DFT results

Ba2DyCu2CoO7 in Pmmm by r²SCAN (remark: 4f moments left out) → net moment 0.00 μB/formula unit
Al32SbN31 in P-43m by r²SCAN → net moment 0.00 μB/formula unit